According to PBE, spinel Ga₂ZnO₄ (Fd3̄m) has a cell volume V (Z = 8) of 606.3 Å³.